Within r2SCAN, Zr4Zn3 (P6/mmm) is found to have a unit cell volume (Z = 1) of 132.0 Å³.
TaNb3AsP3 (Pmm2) was studied in HISS+SOC, where its cell volume equals 127.1 Å³ and its number of formula units Z equals 1.
Ta2RhAu (P4/mmm) was studied in BLYP, where its unit-cell volume equals 69.69 Å³ and its number of atoms in the cell equals 4.
Eu3SnI8 (R-3m) was studied in r2SCAN+rVV10, where its unit cell volume (hexagonal axes) equals 1540 Å³, its number of atoms in the cell equals 36 and its volume per atom equals 42.77 Å³.
Within r2SCAN+rVV10, Y7PBr12 (R-3) is found to have a cell volume V (hexagonal axes) of 1754 Å³ and a number of atoms in the cell of 60.
Ag2S (Pn-3m) was studied in SevenNet-l3i5+D3(BJ) (machine-learned potential), where its unit cell volume equals 154.8 Å³ and its number of formula units Z equals 2.
Within PBEsol+D3, zinc-blende GaP (F-43m) is found to have a volume of the unit cell (Z = 4) of 162.5 Å³.
Within r2SCAN, YTiF6 (Fm-3m) is found to have a volume of the conventional unit cell (32 atoms) of 568.4 Å³ and a volume per atom of 17.76 Å³.
Within r2SCAN, PtB (P-1) is found to have a conventional cell volume (4 atoms) of 47.00 Å³.
Within PBEsol, KLaTiO4 (P4/nmm) is found to have a cell volume V (14 atoms) of 195.3 Å³.
Cs2Mn3Te4 (C222) was studied in r2SCAN+rVV10, where its conventional cell volume equals 621.2 Å³, its number of formula units Z equals 2 and its volume per atom equals 34.51 Å³.
Within r2SCAN, Sr3Ni2Ga3 (C2/m) is found to have a unit cell volume (16 atoms) of 389.1 Å³.
Within HSE06, Nb2GaAl3 (R-3m) is found to have a unit-cell volume (hexagonal axes) of 279.6 Å³ and a number of formula units Z of 3.
Within r2SCAN, HgZnO2 (R-3m) is found to have a unit cell volume (hexagonal axes) of 161.4 Å³, a number of formula units Z of 3 and a volume per atom of 13.45 Å³.
Ba2Pb2Zr3NbO12 (I4mm) was studied in MACE-MPA-0 (machine-learned potential), where its volume of the unit cell (40 atoms) equals 601.2 Å³.
In5Ga3Te8 (P3m1) was studied in r2SCAN+D3(BJ), where its unit cell volume (16 atoms) equals 540.6 Å³.
Within rSCAN, W (Im-3m) is found to have a volume of the unit cell of 31.37 Å³ and a number of atoms in the cell of 2.
Zr2FeAl3 (Pmna) was studied in r2SCAN, where its conventional cell volume equals 203.4 Å³ and its number of atoms in the cell equals 12.
Within PBEsol, Sc2NbVAl4Sb4 (C222) is found to have a volume of the conventional unit cell of 455.1 Å³, a number of atoms in the cell of 24 and a volume per atom of 18.96 Å³.
SbNO (Cc) was studied in BEEF-vdW, where its volume of the conventional unit cell equals 250.1 Å³ and its number of formula units Z equals 4.
alpha-Zn3(PO4)2 was studied in HSE06, where its unit cell volume equals 694.7 Å³ and its number of formula units Z equals 4.
Ti2CoNiSi2 (R3m) was studied in HISS, where its cell volume (hexagonal axes) equals 254.9 Å³, its number of atoms in the cell equals 18 and its volume per atom equals 14.16 Å³.
ZnMnO2 (Pmn21) was studied in r2SCAN, where its unit cell volume (8 atoms) equals 99.20 Å³.
Within PBE+D3(BJ), W3ZrS8 (P-6m2) is found to have a conventional cell volume of 219.7 Å³ and a number of atoms in the cell of 12.